Calculations on TaMoB3 (tantalum molybdenum boride) (Cmcm) with r2SCAN meta-GGA yield an absorption cross section per particle volume (C_abs/V) for a small sphere immersed in water, 400 to 700 nm of 15 μm²/μm³ and an absorption cross section per particle volume (C_abs/V) for a small sphere immersed in water, 700 to 1350 nm of 3.0 μm²/μm³.
Calculations on Mo3Hf3AsP2 (P-62m) with r2SCAN meta-GGA yield an absorption cross section per particle volume (C_abs/V) for a small sphere immersed in water, 400 to 700 nm of 7.8 μm²/μm³ and an absorption cross section per particle volume (C_abs/V) for a small sphere immersed in water, 700 to 1350 nm of 3.4 μm²/μm³.
Calculations on Sr3AuZn (Pmmn) with r2SCAN meta-GGA yield an absorption cross section per particle volume (C_abs/V) for a small sphere immersed in water, 400 to 700 nm of 54 μm²/μm³ and an absorption cross section per particle volume (C_abs/V) for a small sphere immersed in water, 700 to 1350 nm of 5.8 μm²/μm³.
Calculations on the V-Ru compound V2Ru (C2/m) with r2SCAN meta-GGA yield an absorption cross section per particle volume (C_abs/V) for a small sphere immersed in water, 400 to 700 nm of 8.0 μm²/μm³ and an absorption cross section per particle volume (C_abs/V) for a small sphere immersed in water, 700 to 1350 nm of 3.5 μm²/μm³.